formula & space group & theory & E$_f$ [eV per atom] \\
\hline
F$_6$K$_2$NaSb & P2$_1$/c & r2SCAN meta-GGA & -2.78 \\